Computed values

| Compound | Space group | System | Functional | Result |
|---|---|---|---|---|
| NiAu4Cu2 | I4/mmm | - | PBEsol | K0 159 GPa |
| C | Fd-3m | Si(C)-C(i) | HSE06 | pairing energy (EF at the VBM, positive means attraction) 1.04 eV; pairing energy (EF at midgap, positive means attraction) 1.19 eV; pairing energy (EF at the CBM, positive means attraction) 3.01 eV; pairing energy (neutral defects, positive means attraction) 1.19 eV |
| Ca2NiCoN2 | P4_2/mnm | j: 0.6, double counting: fixed, bands: r2scan, kelvin: 600 | r2SCAN+DMFT at 600 K with J = 0.6 eV and a fixed double counting | proportion of states on the magnetic ions at the poorer edge of the DMFT band gap, defined as 0 if the gap is absent or set by a broad band 0.00 % |
| Au3SnP7 | P2_1/m | - | r2SCAN | clamped-ion dielectric permittivity ε(∞) 19.3; ionic part of the relative permittivity 1.68; refraction index 4.40; birefringence Δn 0.412; reflectivity below the band gap 0.396; electronic polarizability volume 43.9 Å³ per formula unit |